With rSCAN, we obtain for AlLiCs₂Cl₆ in Fm3̄m (remark: doubtful) a m_h* (harmonic average over directions) of 1.577 m_e.